DFT results

Within DFT-r2SCAN, Au3LaSr (Cmcm) is found to have a quadrupole coupling size (La) of 14.2 MHz and a highest NQR line (La) of 2.90 MHz.

I substituting for S (site 2 of 2) in 4H-ZnS (P63mc) (1 in 16) was studied in DFT-PBEsol (remark: doubtful: the cell, or its vacuum, may be too small for this result), where its substitution energy equals 2.53 eV.

Within DFT-r2SCAN, Gd2SnS5 (Pbam) is found to have a vibrational free energy (50 K) of 35 meV/atom, a vibrational free energy (100 K) of 32 meV/atom, a vibrational free energy (200 K) of 14 meV/atom, a vibrational free energy (298 K) of -13 meV/atom, a vibrational free energy (600 K) of -139 meV/atom and a vibrational free energy (1000 K) of -366 meV/atom.

Bi4Ti3O12 (Aea2) was studied in DFT-r2SCAN (remark: has imaginary modes), where its most imaginary phonon frequency equals -54 cm-1 and its highest phonon frequency equals 847 cm-1.